{"formula": "CoPd3PtNi4", "sg": "Fmm2, No. 42", "xc": "EAM (force field)", "cell volume [Å³]": 457.4, "number of formula units Z": 4}
{"formula": "IrRu3", "sg": "P63/mmc", "xc": "hybrid DFT (HSE06)", "cell volume (Z = 2) [Å³]": 106.9}
{"formula": "FeZrSbO6", "sg": "P21/c, No. 14", "xc": "DFT (r2SCAN)", "cell volume [Å³]": 406.4, "number of formula units Z": 4}
{"formula": "Ca2Sb", "sg": "I4/mmm", "xc": "r²SCAN+rVV10", "cell volume (12 atoms) [Å³]": 374.2}
{"formula": "GaAlN2", "sg": "Cm, No. 8", "xc": "SevenNet-0 (machine-learned potential)", "cell volume [Å³]": 178.5, "number of formula units Z": 4, "volume per atom [Å³]": 11.16}
{"formula": "Nb4TaMo3", "sg": "P4/mmm, No. 123", "xc": "DFT-PBEsol", "cell volume [Å³]": 132.8, "number of atoms in the cell": 8}
{"formula": "V2Mn2InO10", "sg": "C2/m", "xc": "PBE+U", "cell volume (Z = 2) [Å³]": 383.7}
{"formula": "Ge3SO6", "sg": "Cmcm, No. 63", "xc": "rev-vdW-DF2", "cell volume [Å³]": 593.8, "number of formula units Z": 4, "volume per atom [Å³]": 14.85}